Calculated properties

- hexagonal Zr5C3S in P6_3mc, #186: r²SCAN total spin moment 0.00 μB/formula unit
- tetragonal Na2MnSiSe4 in P-4, #81: r²SCAN (remark: doubtful: it relaxed to a cell whose proportions differ from the given one's by over 8%) magnetic moment 0.00 μB/formula unit
- orthorhombic cadmium selenide CdSe2 in Pbca, #61: r²SCAN+rVV10 magnetic moment 0.00 μB per formula unit
- tetragonal vanadium technetium fluoride VTcF7 in P4/m, #83: r²SCAN+U magnetic moment 0.00 μB/formula unit
- triclinic YSbAs in P-1, #2: r²SCAN total spin moment per formula unit 0.00 μB
- monoclinic NaSiO(AsO4) in C2/c, #15: r²SCAN total spin moment 0.00 μB/formula unit
- rhombohedral cesium erbium selenide CsErSe2 in R-3m, #166: HSEsol (remark: 4f moments left out) magnetic moment 0.00 μB/formula unit
- tetragonal tungsten osmium nitride W2OsN in P4/nmm, #129: r²SCAN net magnetic moment per formula unit 0.00 μB
- BiCu3O6 in Cmmm: r²SCAN total spin moment 4.0 μB per formula unit
- monoclinic La2NdCuAl2O9 in P2/c, #13: r²SCAN (remark: 4f moments left out) net moment 0.00 μB/formula unit
- tetragonal lutetium iridium boride LuIr2B2 in I4/mmm, #139: GGA-PBEsol total spin moment per formula unit 0.00 μB
- aeschynite-type calcium metatantalate: HSE magnetic moment 0.00 μB/formula unit
- HfMo2 in P63/mmc: r²SCAN total magnetic moment 0.00 μB per formula unit
- hexagonal intermetallic Fe3Pt in P6_3/mmc, #194: GGA-PBEsol magnetic moment 8.03 μB per formula unit
- rhombohedral copper chromium niobium sulfide Cu2Cr3NbS8 in R-3m, #166: r²SCAN+rVV10 (remark: another spin order may be lower) total spin moment per formula unit 8.93 μB
- trigonal intermetallic Hg2Tl7 in P-3m1, #164: r²SCAN magnetic moment 0.00 μB/formula unit
- hexagonal intermetallic LiIn3 in P6_3/mmc, #194: r²SCAN net moment per formula unit 0.00 μB
- tetragonal intermetallic CeAgAl3 in I4mm, #107: r²SCAN net magnetic moment 0.00 μB per formula unit
- cubic magnesium iron oxide Mg3FeO4 in Pm-3m, #221: r²SCAN (remark: not the ground state) magnetic moment per formula unit 0.00 μB
- Co8GeS8 in Fm-3m: r²SCAN magnetic moment 0.00 μB/formula unit
- monoclinic platinum gold chromium oxide PtAu2CrO6 in P2_1/c, #14: r²SCAN+U (remark: the magnetic order is undecided) magnetic moment 2.25 μB/formula unit
- AuInP2 in C2221: r²SCAN+rVV10 net magnetic moment 0.00 μB/formula unit
- rhombohedral bismuth selenide Bi12Se19 in R-3m, #166: r²SCAN+rVV10 net moment per formula unit 0.00 μB
- tetragonal intermetallic Nb3Mn in P4/nmm, #129: MGGAC (remark: not the ground state) net magnetic moment per formula unit 2.98 μB